r²SCAN gives CaMnRhP2 [I-4m2] a convex hull distance ΔE_hull of 73 meV per atom, a cohesive energy per atom of 4.48 eV/atom, a density of states at the Fermi level of 0.46 per eV per atom, a Sommerfeld constant without mass enhancement of 5.35 mJ/(mol K²) and a density of 5.44 g/cm3.

r²SCAN predicts that Ca2CuAl [Amm2] has a convex hull distance ΔE_hull of 79 meV per atom, a cohesive energy per atom of 3.07 eV/atom, a density of states at the Fermi level of 0.69 per eV per atom, a Sommerfeld constant without mass enhancement of 6.48 mJ/(mol K²) and a density of 2.69 g/cm3.

r²SCAN gives SrMg2ZnGe [I4mm] a convex hull distance ΔE_hull of 30 meV per atom, a cohesive energy per atom of 2.52 eV/atom, a density of states at the Fermi level of 0.30 per eV per atom, a Sommerfeld constant without mass enhancement of 3.60 mJ/(mol K²) and a density of 3.89 g/cm3.

r²SCAN gives Ca2MgAg5 [I4/mmm] a convex hull distance ΔE_hull of 79 meV per atom, a cohesive energy per atom of 2.71 eV/atom, a density of states at the Fermi level of 0.34 per eV per atom, a Sommerfeld constant without mass enhancement of 6.40 mJ/(mol K²) and a density of 6.31 g/cm3.

r2SCAN+rVV10 gives Cs2ScSe3 [Cmcm] a convex hull distance ΔE_hull of 58 meV per atom, a cohesive energy per atom of 3.89 eV/atom, a density of states at the Fermi level of 0.09 per eV per atom, a Sommerfeld constant without mass enhancement of 1.26 mJ/(mol K²) and a density of 4.29 g/cm3.

r²SCAN predicts that ZrTi2Ag [P4/mmm] has a convex hull distance ΔE_hull of 117 meV per atom, a cohesive energy per atom of 4.43 eV/atom, a density of states at the Fermi level of 0.73 per eV per atom, a Sommerfeld constant without mass enhancement of 6.92 mJ/(mol K²) and a density of 6.51 g/cm3.

r²SCAN gives V3Zn2 [I4/mmm] a convex hull distance ΔE_hull of 0.0 meV per atom, a cohesive energy per atom of 3.48 eV/atom, a density of states at the Fermi level of 0.64 per eV per atom, a Sommerfeld constant without mass enhancement of 7.55 mJ/(mol K²) and a density of 6.87 g/cm3.

r2SCAN+rVV10 gives Na3TlNp2Te6 [C2/m] a convex hull distance ΔE_hull of 30 meV per atom, a cohesive energy per atom of 3.60 eV/atom, a density of states at the Fermi level of 0.29 per eV per atom, a Sommerfeld constant without mass enhancement of 8.3 mJ/(mol K²), a density of 6.41 g/cm3 and a SOC-corrected formation energy of -1.028 eV/atom.

r²SCAN predicts that La2Ag3Zn [Cm] has a convex hull distance ΔE_hull of 1 meV per atom, a cohesive energy per atom of 3.32 eV/atom, a density of states at the Fermi level of 0.78 per eV per atom, a Sommerfeld constant without mass enhancement of 10.98 mJ/(mol K²) and a density of 7.74 g/cm3.

r²SCAN predicts that Y3CoGa3Ge2 [P-62m] has a convex hull distance ΔE_hull of 22 meV per atom, a cohesive energy per atom of 4.44 eV/atom, a density of states at the Fermi level of 0.27 per eV per atom, a Sommerfeld constant without mass enhancement of 5.85 mJ/(mol K²) and a density of 6.58 g/cm3.

r²SCAN gives Ca3Pd4In4 [Immm] a convex hull distance ΔE_hull of 36 meV per atom, a cohesive energy per atom of 3.64 eV/atom, a density of states at the Fermi level of 0.43 per eV per atom, a Sommerfeld constant without mass enhancement of 11.2 mJ/(mol K²) and a density of 6.79 g/cm3.

r²SCAN predicts that La2Cu2As3O [P21/m] has a convex hull distance ΔE_hull of 7 meV per atom, a cohesive energy per atom of 4.85 eV/atom, a density of states at the Fermi level of 0.48 per eV per atom, a Sommerfeld constant without mass enhancement of 8.96 mJ/(mol K²) and a density of 6.84 g/cm3.

r2SCAN+rVV10 predicts that Ca2AgSb2 [C2/m] has a convex hull distance ΔE_hull of 100 meV per atom, a cohesive energy per atom of 3.46 eV/atom, a density of states at the Fermi level of 0.08 per eV per atom, a Sommerfeld constant without mass enhancement of 1.00 mJ/(mol K²), a density of 5.31 g/cm3 and a SOC-corrected formation energy of -0.819 eV/atom.

r²SCAN predicts that Ca2Rh3In [R-3m] has a convex hull distance ΔE_hull of 9 meV per atom, a cohesive energy per atom of 4.34 eV/atom, a density of states at the Fermi level of 0.52 per eV per atom, a Sommerfeld constant without mass enhancement of 7.32 mJ/(mol K²) and a density of 7.29 g/cm3.

r²SCAN predicts that MoIn4 [Im-3m] has a convex hull distance ΔE_hull of 0.0 meV per atom, a cohesive energy per atom of 3.10 eV/atom, a density of states at the Fermi level of 0.07 per eV per atom, a Sommerfeld constant without mass enhancement of 0.80 mJ/(mol K²) and a density of 7.18 g/cm3.

r²SCAN predicts that CaNi2Sb2 [C2/m] has a convex hull distance ΔE_hull of 21 meV per atom, a cohesive energy per atom of 3.83 eV/atom, a density of states at the Fermi level of 0.47 per eV per atom, a Sommerfeld constant without mass enhancement of 5.50 mJ/(mol K²), a density of 6.60 g/cm3 and a SOC-corrected formation energy of -0.527 eV/atom.

r²SCAN gives MgPd6In5 [Cmmm] a convex hull distance ΔE_hull of 1 meV per atom, a cohesive energy per atom of 3.81 eV/atom, a density of states at the Fermi level of 0.31 per eV per atom, a Sommerfeld constant without mass enhancement of 8.8 mJ/(mol K²) and a density of 9.97 g/cm3.

r²SCAN predicts that HfZrS [C2/m] has a convex hull distance ΔE_hull of 48 meV per atom, a cohesive energy per atom of 6.19 eV/atom, a density of states at the Fermi level of 0.27 per eV per atom, a Sommerfeld constant without mass enhancement of 1.95 mJ/(mol K²), a density of 8.43 g/cm3 and a SOC-corrected formation energy of -1.191 eV/atom.

r²SCAN predicts that SrPtCd [Pnma] has a convex hull distance ΔE_hull of 0.0 meV per atom, a cohesive energy per atom of 3.60 eV/atom, a density of states at the Fermi level of 0.34 per eV per atom, a Sommerfeld constant without mass enhancement of 2.40 mJ/(mol K²), a density of 9.01 g/cm3 and a SOC-corrected formation energy of -0.713 eV/atom.

r²SCAN predicts that honeycomb Na2IrO3 has a convex hull distance ΔE_hull of 8 meV per atom, a cohesive energy per atom of 4.34 eV/atom, a density of states at the Fermi level of 0.11 per eV per atom, a Sommerfeld constant without mass enhancement of 1.56 mJ/(mol K²), a density of 7.03 g/cm3 and a SOC-corrected formation energy of -1.398 eV/atom.

r²SCAN gives Pa2NiSi3 [Pmm2] a convex hull distance ΔE_hull of 14 meV per atom, a cohesive energy per atom of 5.90 eV/atom, a density of states at the Fermi level of 1.05 per eV per atom, a Sommerfeld constant without mass enhancement of 14.88 mJ/(mol K²), a density of 9.26 g/cm3 and a SOC-corrected formation energy of -0.697 eV/atom.

r²SCAN predicts that Nb3V3Ir2 [Pmm2] has a convex hull distance ΔE_hull of 76 meV per atom, a cohesive energy per atom of 6.39 eV/atom, a density of states at the Fermi level of 0.57 per eV per atom, a Sommerfeld constant without mass enhancement of 10.64 mJ/(mol K²), a density of 11.03 g/cm3 and a SOC-corrected formation energy of -0.460 eV/atom.

r²SCAN predicts that Ni5AlAs [P4/mmm] has a convex hull distance ΔE_hull of 0.0 meV per atom, a cohesive energy per atom of 4.62 eV/atom, a density of states at the Fermi level of 0.15 per eV per atom, a Sommerfeld constant without mass enhancement of 2.45 mJ/(mol K²) and a density of 7.92 g/cm3.

r²SCAN gives ZrMoCr4 [F-43m] a convex hull distance ΔE_hull of 277 meV per atom, a cohesive energy per atom of 3.97 eV/atom, a density of states at the Fermi level of 0.86 per eV per atom, a Sommerfeld constant without mass enhancement of 12.18 mJ/(mol K²) and a density of 7.75 g/cm3.